| Formula | Space group | System | Theory | 100 × F_cubic/F_harmonic at classical thermal displacements | Γ_4ph as a percentage of Γ_total for heat-carrying phonons | Percentage of lattice thermal conductivity from wave-like tunnelling |
|---|---|---|---|---|---|---|
| WOBr4 | I4 | at 300 K | r²SCAN+rVV10 | 16 | 19 | 2 |
| LiNbO3-type ZnSnO₃ | - | T = 600 K | DFT (r2SCAN) | 21 | 23 | 17 |
| BaNiNpO₆ | #5 | T = 300 K | r²SCAN+U | 15 | 7 | 6 |
| RbLaS₂ | #166 | T = 600 K | r²SCAN+rVV10 | 29 | 16 | 7 |
| Ca₃Mn₂Si₄O₁₄ | #15 | T = 600 K | r²SCAN+U | 20 | 27 | 65 |
| Ag₃FeV₂O₈ | #15 | T = 300 K | r²SCAN+U | 17 | 12 | 50 |
| d-type KCuF₃ | - | T = 300 K | DFT (r2SCAN) | 25 | 23 | 18 |
| Fe₂V(PO₄)₃ | #15 | T = 300 K | r²SCAN+U | 13 | 21 | 35 |
| Nb₄Co₅Bi₅ | #82 | T = 300 K | DFT (r2SCAN) | 12 | 3 | 2 |
| 4H-ZnSe | - | T = 300 K | DFT (r2SCAN) | 21 | 15 | 1 |
| AgScTe₂O₈ | #65 | T = 300 K | DFT (r2SCAN) | 16 | 8 | 6 |
| double perovskite Ba₂ErSbO₆ | - | T = 300 K | DFT (r2SCAN) | 14 | 19 | 5 |
| BaFeRhO6 | P312 | at 300 K | r²SCAN+U | 16 | 7 | 4 |
| Li₃AlSiO₅ | #33 | T = 600 K | DFT (r2SCAN) | 22 | 9 | 16 |
| K₃Ca₂UO₆ | #12 | T = 300 K | r²SCAN+U | 17 | 6 | 5 |
| BaLa₂S₄ | #122 | T = 300 K | r²SCAN+rVV10 | 15 | 4 | 10 |
| La₂PN | #13 | T = 300 K | DFT (r2SCAN) | 16 | 3 | 6 |
| Zn2InSbO6 | R3 | at 600 K | DFT (r2SCAN) | 21 | 21 | 24 |
| Zn₄O₃S | #121 | T = 300 K | DFT (r2SCAN) | 21 | 11 | 1 |
| BaSe₂S | #113 | T = 300 K | r²SCAN+rVV10 | 22 | 10 | 7 |
| Ca2Hf3O8 | C2/m | at 300 K | DFT (r2SCAN) | 15 | 4 | 4 |
| WMoTe₂Se₂ | #156 | T = 300 K | r²SCAN+rVV10 | 13 | 2 | 0.00 |
| AgCuZnSnTe₄ | #82 | T = 300 K | r²SCAN+rVV10 | 23 | 23 | 2 |
| AlB2-type NbB2 | P6/mmm | at 600 K | DFT (r2SCAN) | 19 | 14 | 1 |